At the vdW-DF3-opt1 level, PtNb2S4Se2 (space group C2/m) shows a unit cell volume of 356.9 Å³ and a number of formula units Z of 2.
At the LDA level, chalcopyrite silver aluminium telluride shows a unit cell volume of 461.5 Å³, a number of atoms in the cell of 16 and a volume per atom of 28.84 Å³.
According to r2SCAN, Ir<sub>3</sub>Zn (space group I4/mmm, no. 139) has a unit cell volume (Z = 2) of 111.8 Å³.
At the HSE06 level, SrAlSnN<sub>3</sub> (space group Pmc2<sub>1</sub>, no. 26) shows a unit cell volume (24 atoms) of 356.4 Å³.
At the PET-MAD-S 1.6 (machine-learned potential) level, ordered Si<sub>0.5</sub>Ge<sub>0.5</sub> (space group Cm, no. 8) shows a unit cell volume (16 atoms) of 342.4 Å³.
According to r2SCAN+SOC, Y<sub>2</sub>SH<sub>4</sub> (space group R-3m, no. 166) has a unit cell volume (hexagonal axes) of 249.9 Å³, a number of formula units Z of 3 and a volume per atom of 11.90 Å³.
According to rev-vdW-DF2, MoSTe (space group R3m, no. 160) has a unit cell volume (hexagonal axes) of 193.2 Å³ and a number of atoms in the cell of 9.
At the PBE level, Zn<sub>2</sub>STe (space group R3m, no. 160) shows a unit cell volume (hexagonal axes) of 296.8 Å³ and a number of formula units Z of 3.
At the r2SCAN level, NiCuAl<sub>2</sub> (space group P4/mmm, no. 123) shows a unit cell volume of 49.04 Å³ and a number of atoms in the cell of 4.
According to PET-OMAD-S+D3(BJ) (machine-learned potential), Ca4Mg2As2BiSb (space group Cm) has a unit cell volume of 519.4 Å³ and a number of atoms in the cell of 20.
At the r2SCAN level, EuRhIn (space group Pnma, no. 62) shows a unit cell volume (Z = 4) of 270.4 Å³ and a volume per atom of 22.53 Å³.
According to PBEsol, Ti<sub>2</sub>TaZn (space group P4/mmm, no. 123) has a unit cell volume (Z = 1) of 64.00 Å³.